Calculated properties

Ni3Cu (space group C2/m, No. 12) by TM -> magnetic moment 1.63 μB/formula unit
TiPt8 (space group I4/mmm) by r2SCAN -> net moment per formula unit 0.00 μB
NiTc3O8 (space group R-3m, No. 166) by r2SCAN+U+rVV10 -> total spin moment 0.00 μB per formula unit
Sc3Rh4Zn (space group R-3m, No. 166) by r2SCAN -> total spin moment 0.00 μB/formula unit